DFT results

When BiFeBa2O6 in Fm-3m is calculated with DFT-r2SCAN (remark: not the ground state), the mean atomic volume is 14.3 A^3/atom.

When Ga4RuSc5 in P4/mmm is calculated with DFT-r2SCAN, the L* value is 80, the CIE 1976 a* coordinate is 1, the b* is 1 and the chroma C* is 2.

When tantalum diarsenide (10-1) on a BaMg2Bi2(0001) substrate is calculated with r2SCAN+rVV10, the smallest cross-interface atomic separation is 2.60 Å.

We ran PBEsol, with the gap widened to HSE06's on AlGa2N3 in Cmc21 (carriers: holes) and found that its high-frequency dielectric constant with the band gap corrected to the HSE06 value is 4.7 and its total (electronic + ionic) dielectric constant with the gap shifted to that of HSE06 is 9.2.